Calculated properties

Crystal  Symmetry  System  Method  Remark  Result
Ag<sub>3</sub>Sc<sub>3</sub>ZrS<sub>8</sub> (silver scandium zirconium sulfide)  R-3m, rhombohedral  holes in the valence band  HSE06+SOC  -  peak τ-scaled power factor σS²/τ at 300 K 32 ×10¹⁰ W/(m K² s); peak τ-scaled power factor σS²/τ at 600 K 63 ×10¹⁰ W/(m K² s); peak τ-scaled power factor σS²/τ at 900 K 87 ×10¹⁰ W/(m K² s)
CaHf(BO<sub>3</sub>)<sub>2</sub>  R-3, rhombohedral  free carriers (electrons)  r2SCAN+SOC  -  peak τ-scaled power factor σS²/τ at 300 K 15 ×10¹⁰ W/(m K² s); peak τ-scaled power factor σS²/τ at 600 K 27 ×10¹⁰ W/(m K² s); peak τ-scaled power factor σS²/τ at 900 K 29 ×10¹⁰ W/(m K² s)
MgGa<sub>2</sub>TiO<sub>6</sub> (magnesium gallium titanium oxide)  R3, rhombohedral  free carriers (electrons)  HSE06+SOC  -  peak τ-scaled power factor σS²/τ at 300 K 24 ×10¹⁰ W/(m K² s); peak τ-scaled power factor σS²/τ at 600 K 28 ×10¹⁰ W/(m K² s); peak τ-scaled power factor σS²/τ at 900 K 26 ×10¹⁰ W/(m K² s)
Na<sub>3</sub>Mg(CO<sub>3</sub>)(PO<sub>4</sub>)  P2<sub>1</sub>/m, monoclinic  holes in the valence band  r2SCAN+SOC  The holes are so heavy that they may hop rather than move in bands, which the calculation assumes  peak τ-scaled power factor σS²/τ at 300 K 7.2 ×10¹⁰ W/(m K² s); peak τ-scaled power factor σS²/τ at 600 K 7.5 ×10¹⁰ W/(m K² s); peak τ-scaled power factor σS²/τ at 900 K 7.6 ×10¹⁰ W/(m K² s)
TlIO3  R3m  electrons  HSE06+SOC  -  peak τ-scaled power factor σS²/τ at 300 K 2.7 ×10¹⁰ W/(m K² s); peak τ-scaled power factor σS²/τ at 600 K 9.9 ×10¹⁰ W/(m K² s); peak τ-scaled power factor σS²/τ at 900 K 22 ×10¹⁰ W/(m K² s)
ScSbSe<sub>3</sub>  R3m, rhombohedral  free carriers (electrons)  r2SCAN+SOC  The undoped crystal's own electrons and holes change the coefficient by 10 μV/K or more up to 10¹⁸ per cm³ at 900 K, and the second set's often at heavier doping and lower temperature too. Those values hang on the gap, and on giving electrons and holes the same relaxation time. r2SCAN usually makes a gap too narrow. HSE06 gives these bands a gap of 0.98 eV  maximum power factor per unit relaxation time (PF/τ) for Seebeck magnitudes ≥ 100 μV/K at 300 K 3.2 ×10¹⁰ W/(m K² s)
Sr<sub>3</sub>(BO<sub>3</sub>)P  P6<sub>3</sub>/mmc, hexagonal  free carriers (electrons)  r2SCAN+SOC  -  peak τ-scaled power factor σS²/τ at 300 K 14 ×10¹⁰ W/(m K² s); peak τ-scaled power factor σS²/τ at 600 K 38 ×10¹⁰ W/(m K² s); peak τ-scaled power factor σS²/τ at 900 K 52 ×10¹⁰ W/(m K² s)
Y<sub>2</sub>SiO<sub>4</sub>Se  Pbcm, orthorhombic  free carriers (electrons)  HSE06+SOC  -  peak τ-scaled power factor σS²/τ at 300 K 10 ×10¹⁰ W/(m K² s); peak τ-scaled power factor σS²/τ at 600 K 25 ×10¹⁰ W/(m K² s); peak τ-scaled power factor σS²/τ at 900 K 34 ×10¹⁰ W/(m K² s)
AuSeO<sub>3</sub>  P-1, triclinic  free carriers (electrons)  HSE06+SOC  -  peak τ-scaled power factor σS²/τ at 300 K 12 ×10¹⁰ W/(m K² s); peak τ-scaled power factor σS²/τ at 600 K 18 ×10¹⁰ W/(m K² s); peak τ-scaled power factor σS²/τ at 900 K 16 ×10¹⁰ W/(m K² s)
Sc<sub>2</sub>Te<sub>3</sub> (scandium telluride)  Fddd, orthorhombic  free carriers (electrons)  r2SCAN+SOC  The undoped crystal's own electrons and holes change the coefficient by 10 μV/K or more up to 10²⁰ per cm³ at 300 K, up to 10²⁰ at 600 K and up to 10²⁰ at 900 K, and the second set's often at heavier doping and lower temperature too. Those values hang on the overlap, and on giving electrons and holes the same relaxation time. r2SCAN can close a real gap. HSE06 gives these bands a gap of 0.26 eV  peak τ-scaled power factor σS²/τ at 300 K 11 ×10¹⁰ W/(m K² s); peak τ-scaled power factor σS²/τ at 600 K 25 ×10¹⁰ W/(m K² s); peak τ-scaled power factor σS²/τ at 900 K 38 ×10¹⁰ W/(m K² s)
Be<sub>2</sub>(BO<sub>3</sub>)(OH)  Pbca, orthorhombic  holes in the valence band  r2SCAN+SOC  -  peak τ-scaled power factor σS²/τ at 300 K 6.7 ×10¹⁰ W/(m K² s); peak τ-scaled power factor σS²/τ at 600 K 11 ×10¹⁰ W/(m K² s); peak τ-scaled power factor σS²/τ at 900 K 13 ×10¹⁰ W/(m K² s)
BaYCuSeS<sub>2</sub>  Cmcm, orthorhombic  holes in the valence band  HSE06+SOC  -  peak τ-scaled power factor σS²/τ at 300 K 7.7 ×10¹⁰ W/(m K² s); peak τ-scaled power factor σS²/τ at 600 K 20 ×10¹⁰ W/(m K² s); peak τ-scaled power factor σS²/τ at 900 K 31 ×10¹⁰ W/(m K² s)